Computed values

We ran r2SCAN meta-GGA on MoNb<sub>5</sub>Ta<sub>4</sub> in #123 and found that its unscreened plasma frequency is 7.51 eV, its v<sub>F</sub>,rms is 5.70 ×10⁵ m/s, its product of resistivity and mean free path is 5.30 ×10⁻¹⁶ Ω m², its minimum plasma frequency is 6.33 eV, its max. plasma freq. is 8.04 eV and its product of resistivity and electron mean free path along the most favourable axis is 4.57 ×10⁻¹⁶ Ω m².